Computed values

SrIrP in P2_13 / PBEsol + spin-orbit coupling / energy below which phonons contribute half of the electrical resistivity at 77 K 10 meV
CsCdBi in P4/nmm / r2SCAN+rVV10 / density of states at the Fermi level 0.12 per eV per atom
LiGeBiSe3 in P3m1, P3m1 order with 33% unlike pairs / PET-MAD-S 1.6 (machine-learned potential) / atomic volume 23.8 Å³/atom
C9H5F3MoO3 in P1, at 8 GPa / rVV10 (remark: doubtful) / electron effective mass m* 6.78 m₀